Simulation summary

Formula	Symmetry	Functional	Volume [Å³ per atom]
HfTaC2	P-3m1, no. 164	GGA-PBEsol	12.2
Be6Nb2VN9	P1, no. 1	r²SCAN	9.3